* monoclinic Na<sub>3</sub>Mn<sub>2</sub>SbO<sub>6</sub> [C2/m], T = 300 K: r2SCAN+U lattice thermal conductivity along the a axis 6.2 W/(m K), κ<sub>L</sub>,b 5.9 W/(m K), c-axis lattice thermal conductivity 4.5 W/(m K)
* tetragonal AlK$_{2}$Cl$_{4}$F [P4/mmm]: r2SCAN+rVV10 formation energy from the elements -2.44 eV atom⁻¹
* tetragonal TaMo<sub>2</sub>B<sub>3</sub>O<sub>12</sub> [I4<sub>1</sub>/amd]: r2SCAN+U B<sub>0</sub> 270 GPa
* hexagonal Mg<sub>3</sub>HfZr<sub>3</sub> [P6<sub>3</sub>/m]: DFT (r2SCAN) ω<sub>p</sub> 1.97 eV, root-mean-square Fermi velocity 2.09 ×10⁵ m/s, ρ<sub>0</sub> × λ 30.0 ×10⁻¹⁶ Ω m², min. plasma freq. 1.68 eV, ω<sub>p</sub>,max 2.45 eV, ρλ product along the best axis 18.6 ×10⁻¹⁶ Ω m²